DFT results

KCm2F8 (C2/m) / DFT (r2SCAN) / total magnetic moment: 13 μB per formula unit / magnetisation μ0M: 0.92 T / spin polarization ratio at the Fermi level: 100 %